crystal, space group, method, result
InZn₂SrSi, C2, DFT-HSE06, conventional cell volume (10 atoms) 216.8 Å³
AlGaIn₂N₄, Pm, DFT-PBE, conventional cell volume 108.6 Å³; number of formula units Z 1
Pt₂V₃Ti₃, R32, r2SCAN+rVV10, "conventional cell volume (hexagonal axes, 24 atoms) 349.3 Å³"
RbRhP₂O₈, C2/m, DFT-r2SCAN, conventional cell volume 343.7 Å³; number of atoms in the cell 24; volume per atom 14.32 Å³
Mg2LaSi2, P4/mmm, AM05, conventional cell volume 105.5 Å³; number of formula units Z 1
GaNiZr₄, P4/mcc, PET-OMat-S (machine-learned potential), conventional cell volume 233.2 Å³; number of atoms in the cell 12; volume per atom 19.44 Å³
TiV2NbO8, P2/m, DFT (LDA), conventional cell volume (Z = 1) 121.5 Å³
CuCsSe, Cmcm, DFT-PBE, conventional cell volume (Z = 4) 517.1 Å³
InZn₂YMg, F222, DFT-PBEsol, conventional cell volume (Z = 12) 1226 Å³; volume per atom 20.43 Å³
NbZrN₂, C2/m, optB86b-vdW, conventional cell volume (Z = 2) 91.45 Å³
AlLuO₃, P2₁/m, DFT (LDA), conventional cell volume (10 atoms) 126.0 Å³; volume per atom 12.60 Å³
Al₂P₃, C2/m, DFT-PBE, conventional cell volume (Z = 4) 395.1 Å³
stannite SnZnCu₂S₄, -, SevenNet-l3i5+D3(BJ) (machine-learned potential), conventional cell volume 312.3 Å³; number of atoms in the cell 16
Sr₂NF, R3̄m, PET-MAD-S 1.6 (machine-learned potential), "conventional cell volume (hexagonal axes, Z = 3) 228.7 Å³"
cubic TiSrO₃, -, DFT-r2SCAN, conventional cell volume (Z = 1) 59.64 Å³
Pd, -, DFT-PBE, conventional cell volume (4 atoms) 61.18 Å³
ZnMgO₂, P3̄m1, r2SCAN+D3(BJ)-ATM, conventional cell volume 113.2 Å³; number of formula units Z 3
RbK₃Ge₂I₈, Amm2, PET-MAD-S 1.6+D3(BJ) (machine-learned potential), conventional cell volume 1191 Å³; number of formula units Z 2
BiYSrSe₄, P2/m, r2SCAN+rVV10, conventional cell volume 211.9 Å³; number of formula units Z 1
AlInO₃, R3̄, TM, "conventional cell volume (hexagonal axes, 30 atoms) 317.9 Å³; volume per atom 10.60 Å³"
SnRuLa₃, Fmmm, DFT-PBEsol, conventional cell volume (Z = 8) 1079 Å³; volume per atom 26.97 Å³
Zn₂Gd₂O₅, C222₁, DFT-r2SCAN, conventional cell volume 517.7 Å³; number of formula units Z 4
SrNaSb, F4̄3m, r2SCAN+rVV10, conventional cell volume 439.1 Å³; number of formula units Z 4
NiGe₆, I4/mmm, DFT-r2SCAN, conventional cell volume 257.3 Å³; number of atoms in the cell 14